Simulation summary

formula & symmetry & method & magnetic hardness parameter κ & theoretical (BH)_max [kJ/m³] & spin-only saturation magnetization μ₀M_s [T] \\
\hline
FeCoSi & P-62m & r2SCAN+SOC & 1.02 & 221 & 1.05 \\
Ni₂PdPt₈ & C2/m & r2SCAN+SOC & 3.58 & 21 & 0.32 \\
CrTeS & P3m1 & r2SCAN+SOC & 2.43 & 40 & 0.45 \\